DFT results

At the r2SCAN+rVV10 level, cubic Ni (nickel) [Fm3̄m, cubic] shows a unit cell volume (4 atoms) of 41.79 Å³.
According to GGA-PBEsol, PbSi3CGe3 [Pmm2] has a volume of the conventional unit cell (Z = 1) of 162.4 Å³.
At the PET-MAD-S 1.6 (machine-learned potential) level, monoclinic Au6 Fr2 S1 Se3 [Cm, monoclinic] shows a volume of the conventional unit cell of 759.6 Å³ and a number of formula units Z of 2.
At the PET-MAD-S 1.6 (machine-learned potential) level, tetragonal Cd1 Hg2 Se4 Sn1 [I4̄2m, tetragonal] shows a unit cell volume (16 atoms) of 504.2 Å³ and a volume per atom of 31.51 Å³.